* In2Ga7Sn [No. 65]: r²SCAN density of states at the Fermi energy 0.39 per eV per atom
* CoPd12Au3 [No. 123]: r²SCAN density of states at the Fermi energy 0.96 per eV per atom